{"formula": "rutile GeO₂", "xc": "MACE-MPA-0 (machine-learned potential)", "energy of formation [eV per atom]": -1.8, "measured": "formation enthalpy = -580.2 kJ/mol, or -2.0045 eV/atom (crII, 298.15 K)"}
{"formula": "Li-Mg-Hg-Bi compound LiMgHgBi", "sg": "F-43m, no. 216", "xc": "SCAN+rVV10", "energy of formation [eV per atom]": -0.4}
{"formula": "Sc-Ti-Rh compound Sc₅TiRh₆", "sg": "Cmmm, no. 65", "xc": "r2SCAN meta-GGA", "energy of formation [eV per atom]": -1.0}
{"formula": "Al₃Ga₄N₄As₃", "sg": "R3m, no. 160", "xc": "r2SCAN meta-GGA", "energy of formation [eV per atom]": -0.4}
{"formula": "Sc4AlC2Sb", "sg": "P-6m2", "xc": "MACE-MPA-0 (machine-learned potential)", "energy of formation [eV per atom]": -0.6}
{"formula": "α-P₄S₃", "sg": "Pnma, no. 62", "xc": "optB88-vdW", "energy of formation [eV per atom]": -0.1, "measured": "formation enthalpy = -154.81 kJ/mol"}
{"formula": "LiNaGeTeO₆", "sg": "R3, no. 146", "xc": "WC", "remark": "doubtful: it includes the strain energy of another functional's geometry", "energy of formation [eV per atom]": -1.6}
{"formula": "Ca₃ZnGe₂ (calcium zinc germanide)", "sg": "Pnma, no. 62", "xc": "r²SCAN+rVV10", "energy of formation [eV per atom]": -0.6}